Within DFT-HSE06, MnP-type WP (space group Pnma) is found to have a volume of the unit cell of 114.6 Å³ and a number of atoms in the cell of 8.

monoclinic PtNi3Si4 (space group Pm) was studied in r2SCAN+rVV10, where its cell volume V equals 101.1 Å³ and its number of formula units Z equals 1.

tetragonal SnGeO4 (space group I41md) was studied in PET-OMat-S (machine-learned potential), where its cell volume V equals 269.3 Å³, its number of formula units Z equals 4 and its volume per atom equals 11.22 Å³.

Within DFT-r2SCAN, trigonal Ni2Be2P (space group P-3m1) is found to have a unit cell volume (5 atoms) of 52.90 Å³.